DFT results

We ran MACE-MPA-0 (machine-learned potential) on AgSScSe [Cm] ((010) plane strained biaxially by -3%, remaining dimensions unchanged) and found that its lowest zone-center optical phonon frequency (negative if imaginary) is 64.74 cm⁻¹.
When AuCsSe2Zn [Cmme] is calculated with DFT-PBEsol, the lowest zone-center optical phonon frequency (negative if imaginary) is 38.32 cm⁻¹.
We ran DFT (r2SCAN) on BaB2SnO6 [R-3] (-1.5% biaxial strain in the (0001) plane) and found that its lowest zone-center optical phonon frequency (negative if imaginary) is 92.46 cm⁻¹, its orientationally averaged electronic relative permittivity ε_r,∞ is 3.038, its polarization-averaged long-wavelength refractive index is 1.743 and its birefringence n_∥ − n_⊥ relative to the optic axis is -0.084.
When AuPdSb [P213] is calculated with DFT-PBEsol, the lowest zone-center optical phonon frequency (negative if imaginary) is 19.22 cm⁻¹.
When Ca2Ga4O7S [R3m] is calculated with DFT-PBEsol, the lowest zone-center optical phonon frequency (negative if imaginary) is 63.24 cm⁻¹, the orientationally averaged electronic relative permittivity ε_r,∞ is 4.561, the polarization-averaged long-wavelength refractive index is 2.136 and the birefringence n_∥ − n_⊥ relative to the optic axis is 0.031.
We ran DFT (r2SCAN) on KBiO2 [C2/c] (+1% biaxial strain in the (010) plane) and found that its lowest zone-center optical phonon frequency (negative if imaginary) is 67.04 cm⁻¹, its orientationally averaged electronic relative permittivity ε_r,∞ is 3.941 and its polarization-averaged long-wavelength refractive index is 1.985.
We ran PET-OMat-S (machine-learned potential) on YbScRh2Te2 [P-4m2] and found that its lowest zone-center optical phonon frequency (negative if imaginary) is 105.8 cm⁻¹.
We ran DFT-PBEsol on BeS5Zn4 [I-4m2] ((001) plane strained biaxially by +2.4%, remaining dimensions unchanged) and found that its lowest zone-center optical phonon frequency (negative if imaginary) is 71.75 cm⁻¹, its orientationally averaged electronic relative permittivity ε_r,∞ is 5.946, its polarization-averaged long-wavelength refractive index is 2.438 and its birefringence n_∥ − n_⊥ relative to the optic axis is -0.008.
We ran HISS on ramsdellite-type O2Ti (external pressure of 20 GPa) and found that its lowest zone-center optical phonon frequency (negative if imaginary) is 165.9 cm⁻¹.
We ran DFT (r2SCAN) on Cu2HgS4Sn [I-42m] and found that its lowest zone-center optical phonon frequency (negative if imaginary) is 44.49 cm⁻¹.
We ran hybrid DFT (HSE06) on NbPdZn2 [P4/mmm] and found that its lowest zone-center optical phonon frequency (negative if imaginary) is 122.3 cm⁻¹.
When HORb [Cmc21] is calculated with DFT (r2SCAN), the lowest zone-center optical phonon frequency (negative if imaginary) is 59.10 cm⁻¹, the orientationally averaged electronic relative permittivity ε_r,∞ is 2.476 and the polarization-averaged long-wavelength refractive index is 1.573.
We ran DFT (r2SCAN) on tetragonal rutile O2V (external pressure of 10 GPa) (remark: doubtful) and found that its lowest zone-center optical phonon frequency (negative if imaginary) is -264.1 cm⁻¹.
When KAu2PSe4 [I222] is calculated with DFT (r2SCAN), the lowest zone-center optical phonon frequency (negative if imaginary) is 19.63 cm⁻¹.
When Ba2O6ScV [Fm-3m] is calculated with DFT (r2SCAN), the lowest zone-center optical phonon frequency (negative if imaginary) is 103.9 cm⁻¹, the κ_l,avg (300 K) is 4.517 W m-1 K-1 and the average lattice thermal conductivity of the isotopically pure crystal at room temperature is 4.524 W m-1 K-1.
We ran DFT (r2SCAN) on O6PbSSr [P312] (at the lattice parameters of SrGeSO6) and found that its lowest zone-center optical phonon frequency (negative if imaginary) is -105.4 cm⁻¹, its orientationally averaged electronic relative permittivity ε_r,∞ is 3.539, its polarization-averaged long-wavelength refractive index is 1.881 and its birefringence n_∥ − n_⊥ relative to the optic axis is -0.169.
When AlAsBGa2N3 [Pm] is calculated with DFT (r2SCAN), the lowest zone-center optical phonon frequency (negative if imaginary) is 123.5 cm⁻¹.
When CsRbThSrS4 [P2/m] is calculated with hybrid DFT (HSE06), the lowest zone-center optical phonon frequency (negative if imaginary) is 48.22 cm⁻¹.
When Ca4GeTe5 [I4] is calculated with PET-OMAD-S (machine-learned potential), the lowest zone-center optical phonon frequency (negative if imaginary) is 56.03 cm⁻¹, the κ_l,avg (300 K) is 3.100 W m-1 K-1, the κ_lat ⊥ c at room temperature is 2.994 W m-1 K-1, the c-axis lattice thermal conductivity at room temperature is 3.313 W m-1 K-1 and the average lattice thermal conductivity of the isotopically pure crystal at room temperature is 3.154 W m-1 K-1.
When CaIr2Zr2 [I4/mmm] ((001)-plane biaxial strain: -1.5%) is calculated with DFT (r2SCAN), the lowest zone-center optical phonon frequency (negative if imaginary) is 99.63 cm⁻¹.
When CsN2V [Fd-3m] is calculated with hybrid DFT (HSE06), the lowest zone-center optical phonon frequency (negative if imaginary) is 90.38 cm⁻¹.
We ran PET-OMat-S+D3(BJ) (machine-learned potential) on In3N7Sc4 [I4/mmm] (I4/mmm-type order, 57% pairs of dissimilar atoms) and found that its lowest zone-center optical phonon frequency (negative if imaginary) is 79.12 cm⁻¹.
When B2 AlNi (under +4.5% shear between [001] and [110]) is calculated with HSEsol, the lowest zone-center optical phonon frequency (negative if imaginary) is 270.8 cm⁻¹.
When Ba2Cl6Sr [P-62m] (under +1.5% shear between [1-100] and [0001]) is calculated with r2SCAN+D3(BJ)-ATM, the lowest zone-center optical phonon frequency (negative if imaginary) is 57.16 cm⁻¹, the orientationally averaged electronic relative permittivity ε_r,∞ is 3.125 and the polarization-averaged long-wavelength refractive index is 1.768.
We ran r2SCAN+rVV10 on ordered MoS0.75Se0.25Te [P3m1] ((0001)-plane biaxial strain: -0.8%) and found that its lowest zone-center optical phonon frequency (negative if imaginary) is 15.87 cm⁻¹.
When AuCoSn2 [P-3m1] is calculated with DFT-PBEsol, the lowest zone-center optical phonon frequency (negative if imaginary) is 98.60 cm⁻¹, the ρ_ab (phonon-limited, 300 K) is 7.974 μΩ cm, the c-axis resistivity due to electron-phonon scattering at room temperature is 30.21 μΩ cm, the total EPC strength λ is 0.313 and the electronic MFP λ_e (T = 300 K) is 10.17 nm.
When V3W2Al [P4/mmm] is calculated with PET-OMat-S (machine-learned potential), the lowest zone-center optical phonon frequency (negative if imaginary) is 97.59 cm⁻¹.
We ran HISS on AlNiZr2 [Pmm2] and found that its lowest zone-center optical phonon frequency (negative if imaginary) is 78.80 cm⁻¹.
When In2Pd [I4/mcm] ((100) plane strained biaxially by +1.6%, remaining dimensions unchanged) is calculated with DFT-PBEsol, the lowest zone-center optical phonon frequency (negative if imaginary) is 73.94 cm⁻¹.
We ran DFT-PBEsol on B4Nb3Ti [Pmm2] and found that its lowest zone-center optical phonon frequency (negative if imaginary) is 161.7 cm⁻¹, its total EPC strength λ is 0.204 and its electronic MFP λ_e (T = 300 K) is 13.93 nm.
We ran DFT (r2SCAN) on zinc-blende GaSb [F-43m] (-2.4% biaxial strain in the (001) plane) and found that its lowest zone-center optical phonon frequency (negative if imaginary) is 231.2 cm⁻¹.
When stannite Cu2GeHgS4 [I-42m] (under uniaxial strain of -2.25% in the [110] direction) is calculated with DFT-PBEsol, the lowest zone-center optical phonon frequency (negative if imaginary) is 43.36 cm⁻¹.